Computed values

At the r2SCAN+rVV10 level, Pm-3n V3Si(100) on P42/mnm NiF2(100) (remark: this method failed a lab check: work of separation) shows a work of separation of 2.14 J/m².
At the r2SCAN+U level, K2Fe(SeO4)2·2H2O [P-1] shows a field gradient Vzz (K) of 1.28 ×10²¹ V/m², a field gradient's asymmetry (K) of 0.46, a quadrupole coupling size (K) of 1.86 MHz, a highest NQR line (K) of 0.964 MHz, a field gradient Vzz (Fe) of 18.8 ×10²¹ V/m² and a field gradient's asymmetry (Fe) of 0.15.